First-principles data

1. IrSb2 in #58: DFT (r2SCAN) L* 70, a* 2, CIE 1976 b* coordinate -5, CIELAB chroma 6
2. ZrNiAl-type HfRuP: DFT (r2SCAN) L* 77, a* -1, CIE 1976 b* coordinate 2, CIELAB chroma 2
3. Sr2Pd4In3Ga in #115: DFT (r2SCAN) L* 87, a* -3, CIE 1976 b* coordinate 15, CIELAB chroma 15
4. AuGeTe in #29: DFT (r2SCAN) L* 80, a* 2, CIE 1976 b* coordinate 1, CIELAB chroma 3